| Crystal | Symmetry | System | Functional | Surface energy [J/m²] |
|---|---|---|---|---|
| SnCa3Te4 (110) surface | #123 | - | r²SCAN | 0.3 |
| Al3RhYLa2Si2 (010) surface | #38 | top layer La, then Si | r²SCAN | 1.0 |